Computed values

## O3SeSr (space group Pnma, No. 62), mobile holes (h⁺)
HSE06+SOC results
Seebeck coefficient at 900 K (doping 1e+18 per cm³): 813 μV/K
Seebeck coefficient at 900 K (doping 1e+19 per cm³): 615 μV/K
Seebeck coefficient at 900 K (doping 1e+20 per cm³): 416 μV/K
Seebeck coefficient at 900 K (doping 1e+21 per cm³): 218 μV/K

## As4CdGe2Mg (space group I-4, No. 82), negative charge carriers (e⁻)
r2SCAN+SOC results
Seebeck coefficient at 900 K (doping 1e+18 per cm³): -342 μV/K
Seebeck coefficient at 900 K (doping 1e+19 per cm³): -193 μV/K
Seebeck coefficient at 900 K (doping 1e+20 per cm³): -158 μV/K

## hexagonal GeSe, negative charge carriers (e⁻)
r2SCAN+SOC results
remark: The undoped crystal's own electrons and holes change the coefficient by 10 μV/K or more up to 10¹⁹ per cm³ at 300 K, up to 10²⁰ at 600 K and up to 10²⁰ at 900 K, and the second set's often at heavier doping and lower temperature too. Those values hang on the gap, and on giving electrons and holes the same relaxation time. r2SCAN usually makes a gap too narrow. HSE06 gives these bands a gap of 0.21 eV
Seebeck coefficient at 900 K (doping 1e+18 per cm³): -88 μV/K
Seebeck coefficient at 900 K (doping 1e+19 per cm³): -103 μV/K
Seebeck coefficient at 900 K (doping 1e+20 per cm³): -186 μV/K
Seebeck coefficient at 900 K (doping 1e+21 per cm³): -118 μV/K

## InAl3(BO3)4 (space group R32), electrons
r2SCAN+SOC results
Seebeck coefficient at 900 K (doping 1e+18 per cm³): -568 μV/K
Seebeck coefficient at 900 K (doping 1e+19 per cm³): -371 μV/K
Seebeck coefficient at 900 K (doping 1e+20 per cm³): -185 μV/K
Seebeck coefficient at 900 K (doping 1e+21 per cm³): -54 μV/K

## AlAuTe2 (space group Pccm, No. 49), mobile holes (h⁺)
HSE06+SOC results
Seebeck coefficient at 900 K (doping 1e+18 per cm³): 577 μV/K
Seebeck coefficient at 900 K (doping 1e+19 per cm³): 381 μV/K
Seebeck coefficient at 900 K (doping 1e+20 per cm³): 203 μV/K
Seebeck coefficient at 900 K (doping 1e+21 per cm³): 93 μV/K

## S4Te3Y4 (space group C2/m, No. 12), mobile holes (h⁺)
HSE06+SOC results
Seebeck coefficient at 900 K (doping 1e+18 per cm³): 711 μV/K
Seebeck coefficient at 900 K (doping 1e+19 per cm³): 513 μV/K
Seebeck coefficient at 900 K (doping 1e+20 per cm³): 315 μV/K
Seebeck coefficient at 900 K (doping 1e+21 per cm³): 121 μV/K

## KO8P2Sb (space group R-3, No. 148), mobile holes (h⁺)
HSE06+SOC results
Seebeck coefficient at 900 K (doping 1e+18 per cm³): 838 μV/K
Seebeck coefficient at 900 K (doping 1e+19 per cm³): 639 μV/K
Seebeck coefficient at 900 K (doping 1e+20 per cm³): 441 μV/K
Seebeck coefficient at 900 K (doping 1e+21 per cm³): 243 μV/K

## ordered CuTe0.5Se1.5 (space group Cc, No. 9), negative charge carriers (e⁻)
HSE06+SOC results
Seebeck coefficient at 900 K (doping 1e+18 per cm³): -510 μV/K
Seebeck coefficient at 900 K (doping 1e+19 per cm³): -446 μV/K
Seebeck coefficient at 900 K (doping 1e+20 per cm³): -262 μV/K
Seebeck coefficient at 900 K (doping 1e+21 per cm³): -119 μV/K

## Cu6NbS8Ta (space group P-4m2, No. 115), mobile holes (h⁺)
r2SCAN+SOC results
Seebeck coefficient at 900 K (doping 1e+18 per cm³): 750 μV/K
Seebeck coefficient at 900 K (doping 1e+19 per cm³): 552 μV/K
Seebeck coefficient at 900 K (doping 1e+20 per cm³): 356 μV/K
Seebeck coefficient at 900 K (doping 1e+21 per cm³): 169 μV/K

## CuN3 (space group I41/amd, No. 141), mobile holes (h⁺)
r2SCAN+SOC results
remark: The undoped crystal's own electrons and holes change the coefficient by 10 μV/K or more up to 10¹⁸ per cm³ at 900 K, and the second set's often at heavier doping and lower temperature too. Those values hang on the gap, and on giving electrons and holes the same relaxation time. r2SCAN usually makes a gap too narrow. HSE06 gives these bands a gap of 2.03 eV
Seebeck coefficient at 900 K (doping 1e+18 per cm³): 623 μV/K
Seebeck coefficient at 900 K (doping 1e+19 per cm³): 522 μV/K
Seebeck coefficient at 900 K (doping 1e+20 per cm³): 330 μV/K
Seebeck coefficient at 900 K (doping 1e+21 per cm³): 168 μV/K

## F3Ga2O9P3 (space group P63/m, No. 176), mobile holes (h⁺)
r2SCAN+SOC results
remark: The holes are so heavy that they may hop rather than move in bands, which the calculation assumes
Seebeck coefficient at 900 K (doping 1e+18 per cm³): 908 μV/K
Seebeck coefficient at 900 K (doping 1e+19 per cm³): 710 μV/K
Seebeck coefficient at 900 K (doping 1e+20 per cm³): 512 μV/K
Seebeck coefficient at 900 K (doping 1e+21 per cm³): 314 μV/K

## YAsSe (space group Pnma), holes
HSE06+SOC results
Seebeck coefficient at 900 K (doping 1e+18 per cm³): -69 μV/K
Seebeck coefficient at 900 K (doping 1e+19 per cm³): -30 μV/K
Seebeck coefficient at 900 K (doping 1e+20 per cm³): 87 μV/K
Seebeck coefficient at 900 K (doping 1e+21 per cm³): 88 μV/K

## zinc-blende BP (space group F-43m), electrons
r2SCAN+SOC results
Seebeck coefficient at 900 K (doping 1e+18 per cm³): -673 μV/K
Seebeck coefficient at 900 K (doping 1e+19 per cm³): -476 μV/K
Seebeck coefficient at 900 K (doping 1e+20 per cm³): -281 μV/K
Seebeck coefficient at 900 K (doping 1e+21 per cm³): -114 μV/K

## PbFCl-type BaClH, negative charge carriers (e⁻)
r2SCAN+SOC results
Seebeck coefficient at 900 K (doping 1e+18 per cm³): -563 μV/K
Seebeck coefficient at 900 K (doping 1e+19 per cm³): -366 μV/K
Seebeck coefficient at 900 K (doping 1e+20 per cm³): -179 μV/K

## LaO9Ta3 (space group P21/m, No. 11), mobile holes (h⁺)
HSE06+SOC results
Seebeck coefficient at 900 K (doping 1e+18 per cm³): 858 μV/K
Seebeck coefficient at 900 K (doping 1e+19 per cm³): 660 μV/K
Seebeck coefficient at 900 K (doping 1e+20 per cm³): 462 μV/K
Seebeck coefficient at 900 K (doping 1e+21 per cm³): 265 μV/K

## La3O6Y (space group R-3, No. 148), mobile holes (h⁺)
r2SCAN+SOC results
remark: The holes are so heavy that they may hop rather than move in bands, which the calculation assumes
Seebeck coefficient at 900 K (doping 1e+18 per cm³): 870 μV/K
Seebeck coefficient at 900 K (doping 1e+19 per cm³): 672 μV/K
Seebeck coefficient at 900 K (doping 1e+20 per cm³): 473 μV/K
Seebeck coefficient at 900 K (doping 1e+21 per cm³): 275 μV/K

## BBaF6In (space group P1, No. 1), negative charge carriers (e⁻)
HSE06+SOC results
Seebeck coefficient at 900 K (doping 1e+18 per cm³): -627 μV/K
Seebeck coefficient at 900 K (doping 1e+19 per cm³): -429 μV/K
Seebeck coefficient at 900 K (doping 1e+20 per cm³): -240 μV/K
Seebeck coefficient at 900 K (doping 1e+21 per cm³): -104 μV/K

## BaNiO2 (space group Cmcm, No. 63), mobile holes (h⁺)
r2SCAN+U+SOC results
Seebeck coefficient at 900 K (doping 1e+18 per cm³): 778 μV/K
Seebeck coefficient at 900 K (doping 1e+19 per cm³): 580 μV/K
Seebeck coefficient at 900 K (doping 1e+20 per cm³): 382 μV/K
Seebeck coefficient at 900 K (doping 1e+21 per cm³): 186 μV/K

## AlCaO5Ta (space group C2/c, No. 15), mobile holes (h⁺)
HSE06+SOC results
Seebeck coefficient at 900 K (doping 1e+18 per cm³): 821 μV/K
Seebeck coefficient at 900 K (doping 1e+19 per cm³): 622 μV/K
Seebeck coefficient at 900 K (doping 1e+20 per cm³): 424 μV/K
Seebeck coefficient at 900 K (doping 1e+21 per cm³): 230 μV/K

## B5H2InO10 (space group C2, No. 5), mobile holes (h⁺)
r2SCAN+SOC results
remark: The holes are so heavy that they may hop rather than move in bands, which the calculation assumes
Seebeck coefficient at 900 K (doping 1e+18 per cm³): 866 μV/K
Seebeck coefficient at 900 K (doping 1e+19 per cm³): 668 μV/K
Seebeck coefficient at 900 K (doping 1e+20 per cm³): 469 μV/K
Seebeck coefficient at 900 K (doping 1e+21 per cm³): 270 μV/K

## Ge6N8Sr (space group Imm2, No. 44), mobile holes (h⁺)
r2SCAN+SOC results
Seebeck coefficient at 900 K (doping 1e+18 per cm³): 784 μV/K
Seebeck coefficient at 900 K (doping 1e+19 per cm³): 586 μV/K
Seebeck coefficient at 900 K (doping 1e+20 per cm³): 388 μV/K
Seebeck coefficient at 900 K (doping 1e+21 per cm³): 190 μV/K

## BiS6Sb3 (space group P21/m, No. 11), mobile holes (h⁺)
r2SCAN+SOC results
remark: The undoped crystal's own electrons and holes change the coefficient by 10 μV/K or more up to 10¹⁹ per cm³ at 900 K, and the second set's often at heavier doping and lower temperature too. Those values hang on the gap, and on giving electrons and holes the same relaxation time. r2SCAN usually makes a gap too narrow. HSE06 gives these bands a gap of 1.24 eV
Seebeck coefficient at 900 K (doping 1e+18 per cm³): 126 μV/K
Seebeck coefficient at 900 K (doping 1e+19 per cm³): 478 μV/K
Seebeck coefficient at 900 K (doping 1e+20 per cm³): 294 μV/K
Seebeck coefficient at 900 K (doping 1e+21 per cm³): 102 μV/K

## MoTe2 (space group P-6m2, No. 187), mobile holes (h⁺)
r2SCAN+SOC results
remark: The undoped crystal's own electrons and holes change the coefficient by 10 μV/K or more up to 10¹⁹ per cm³ at 900 K, and the second set's often at heavier doping and lower temperature too. Those values hang on the gap, and on giving electrons and holes the same relaxation time. r2SCAN usually makes a gap too narrow. HSE06 gives these bands a gap of 1.17 eV
Seebeck coefficient at 900 K (doping 1e+19 per cm³): 502 μV/K
Seebeck coefficient at 900 K (doping 1e+20 per cm³): 355 μV/K
Seebeck coefficient at 900 K (doping 1e+21 per cm³): 177 μV/K

## As4GeSe8 (space group F-43m, No. 216), negative charge carriers (e⁻)
r2SCAN+SOC results
remark: The undoped crystal's own electrons and holes change the coefficient by 10 μV/K or more up to 10¹⁸ per cm³ at 600 K and up to 10¹⁹ at 900 K, and the second set's often at heavier doping and lower temperature too. Those values hang on the gap, and on giving electrons and holes the same relaxation time. r2SCAN usually makes a gap too narrow. HSE06 gives these bands a gap of 0.85 eV
Seebeck coefficient at 900 K (doping 1e+18 per cm³): -194 μV/K
Seebeck coefficient at 900 K (doping 1e+19 per cm³): -299 μV/K
Seebeck coefficient at 900 K (doping 1e+20 per cm³): -193 μV/K
Seebeck coefficient at 900 K (doping 1e+21 per cm³): -56 μV/K

## As2Ba (space group Pc, No. 7), negative charge carriers (e⁻)
r2SCAN+SOC results
remark: The undoped crystal's own electrons and holes change the coefficient by 10 μV/K or more up to 10¹⁸ per cm³ at 600 K and up to 10¹⁹ at 900 K, and the second set's often at heavier doping and lower temperature too. Those values hang on the gap, and on giving electrons and holes the same relaxation time. r2SCAN usually makes a gap too narrow. HSE06 gives these bands a gap of 0.82 eV
Seebeck coefficient at 900 K (doping 1e+18 per cm³): -150 μV/K
Seebeck coefficient at 900 K (doping 1e+19 per cm³): -242 μV/K
Seebeck coefficient at 900 K (doping 1e+20 per cm³): -240 μV/K
Seebeck coefficient at 900 K (doping 1e+21 per cm³): -107 μV/K

## calcite CaCO3 (space group R-3c), electrons
HSE06+SOC results
Seebeck coefficient at 900 K (doping 1e+18 per cm³): -802 μV/K
Seebeck coefficient at 900 K (doping 1e+19 per cm³): -603 μV/K
Seebeck coefficient at 900 K (doping 1e+20 per cm³): -406 μV/K
Seebeck coefficient at 900 K (doping 1e+21 per cm³): -217 μV/K

## LaMoN3 (space group R3c, No. 161), mobile holes (h⁺)
r2SCAN+SOC results
remark: The undoped crystal's own electrons and holes change the coefficient by 10 μV/K or more up to 10¹⁸ per cm³ at 900 K, and the second set's often at heavier doping and lower temperature too. Those values hang on the gap, and on giving electrons and holes the same relaxation time. r2SCAN usually makes a gap too narrow. HSE06 gives these bands a gap of 1.91 eV
Seebeck coefficient at 900 K (doping 1e+18 per cm³): 743 μV/K
Seebeck coefficient at 900 K (doping 1e+19 per cm³): 585 μV/K
Seebeck coefficient at 900 K (doping 1e+20 per cm³): 388 μV/K
Seebeck coefficient at 900 K (doping 1e+21 per cm³): 200 μV/K

## CdF7RbZr (space group Cmcm, No. 63), negative charge carriers (e⁻)
r2SCAN+SOC results
Seebeck coefficient at 900 K (doping 1e+18 per cm³): -577 μV/K
Seebeck coefficient at 900 K (doping 1e+19 per cm³): -379 μV/K
Seebeck coefficient at 900 K (doping 1e+20 per cm³): -191 μV/K
Seebeck coefficient at 900 K (doping 1e+21 per cm³): -47 μV/K

## LaRbS2 (space group R-3m, No. 166), mobile holes (h⁺)
r2SCAN+SOC results
Seebeck coefficient at 900 K (doping 1e+18 per cm³): 859 μV/K
Seebeck coefficient at 900 K (doping 1e+19 per cm³): 660 μV/K
Seebeck coefficient at 900 K (doping 1e+20 per cm³): 463 μV/K
Seebeck coefficient at 900 K (doping 1e+21 per cm³): 270 μV/K

## K2NiF4-type Ba2O4Pb, mobile holes (h⁺)
r2SCAN+SOC results
Seebeck coefficient at 900 K (doping 1e+18 per cm³): 844 μV/K
Seebeck coefficient at 900 K (doping 1e+19 per cm³): 646 μV/K
Seebeck coefficient at 900 K (doping 1e+20 per cm³): 447 μV/K
Seebeck coefficient at 900 K (doping 1e+21 per cm³): 248 μV/K

## CuGa5S8 (space group P-42m), electrons
r2SCAN+SOC results
Seebeck coefficient at 900 K (doping 1e+18 per cm³): -511 μV/K
Seebeck coefficient at 900 K (doping 1e+19 per cm³): -321 μV/K
Seebeck coefficient at 900 K (doping 1e+20 per cm³): -174 μV/K

## Pd3TlH (space group Pm-3m), holes
r2SCAN+SOC results
remark: The undoped crystal's own electrons and holes change the coefficient by 10 μV/K or more up to 10²¹ per cm³ at 300 K, up to 10²¹ at 600 K and up to 10²¹ at 900 K, and the second set's often at heavier doping and lower temperature too. Those values hang on the overlap, and on giving electrons and holes the same relaxation time. r2SCAN can close a real gap. HSE06 gives these bands no gap
Seebeck coefficient at 900 K (doping 1e+18 per cm³): 23 μV/K
Seebeck coefficient at 900 K (doping 1e+19 per cm³): 23 μV/K
Seebeck coefficient at 900 K (doping 1e+20 per cm³): 23 μV/K
Seebeck coefficient at 900 K (doping 1e+21 per cm³): 23 μV/K